{"compound": "C28H24Co2N6O12", "space_group": "No. 2", "method": "r2SCAN+rVV10", "magnetic moment [μB per formula unit]": 0.00}